Calculated properties

| compound | space group | functional | result |
|---|---|---|---|
| MnThB2 | Pnma, No. 62 | r²SCAN | unit cell volume (16 atoms) 214.1 Å³; volume per atom 13.38 Å³ |
| NbLa3O7 | Cmcm, No. 63 | SevenNet-0 (machine-learned potential) | unit cell volume 671.3 Å³; number of atoms in the cell 44 |
| YSbV2O8 | I-4m2 | HSE06 | unit cell volume 321.1 Å³; number of atoms in the cell 24 |
| SnNiAu2 | P4/nmm, No. 129 | r²SCAN | unit cell volume (8 atoms) 133.5 Å³ |
| Ni2Lu3B2C3 | I4/mmm, No. 139 | r²SCAN | unit cell volume (Z = 2) 241.8 Å³ |
| CsRb2ReO4 | P-421m | PBEsol | unit cell volume (Z = 2) 345.7 Å³; volume per atom 21.61 Å³ |
| VGdO4 | P4/nbm, No. 125 | r²SCAN | unit cell volume 144.8 Å³; number of atoms in the cell 12 |
| thiospinel Rh2CuS4 | - | rVV10 | unit cell volume 983.9 Å³; number of atoms in the cell 56 |
| AlCuMg | I4mm, No. 107 | HSE06 | unit cell volume (6 atoms) 96.03 Å³ |
| Al2Ga3ScN6 | P3m1, No. 156 | PBE | unit cell volume 142.2 Å³; number of formula units Z 1 |
| WTaN2 | P-6, No. 174 | PET-OMat-S (machine-learned potential) | unit cell volume (Z = 3) 135.0 Å³ |
| ScBN2 | P4/mmm, No. 123 | SCAN | unit cell volume (Z = 1) 37.20 Å³ |
| TiO2-II | - | r2SCAN+D3(BJ)-ATM | unit cell volume (12 atoms) 121.9 Å³ |
| GeVF6 | R-3, No. 148 | r2SCAN+U | unit cell volume (hexagonal axes) 293.5 Å³; number of atoms in the cell 24; volume per atom 12.23 Å³ |
| ZnTi5Sb3 | P63/mcm, No. 193 | PBEsol | unit cell volume (18 atoms) 310.1 Å³; volume per atom 17.23 Å³ |
| CaZnSi7P2 | R3m | HSE06 | unit cell volume (hexagonal axes, Z = 3) 671.2 Å³ |
| BiTe | Fm-3m | GFN1-xTB (tight binding) | unit cell volume 244.8 Å³; number of formula units Z 4; volume per atom 30.59 Å³ |
| AmO2 | I41/amd, No. 141 | r²SCAN | unit cell volume (Z = 4) 203.8 Å³ |
| CsCrCl3 | C2/c | r2SCAN+U | unit cell volume 575.4 Å³; number of formula units Z 4 |
| ZnMg2O3 | P-3m1, No. 164 | CHGNet 0.3.0 (machine-learned potential) | unit cell volume 58.88 Å³; number of atoms in the cell 6 |
| MnCoB | Pnma | PBEsol | unit cell volume (Z = 4) 105.1 Å³; volume per atom 8.760 Å³ |
| Sn2Pd4YMg | R-3m, No. 166 | r²SCAN | unit cell volume (hexagonal axes, Z = 3) 435.4 Å³ |
| In3GaBNP4 | Cm | HSE06 | unit cell volume 381.2 Å³; number of formula units Z 2 |
| V2FeMnO6 | R3, No. 146 | PBE+U | unit cell volume (hexagonal axes, Z = 3) 323.1 Å³; volume per atom 10.77 Å³ |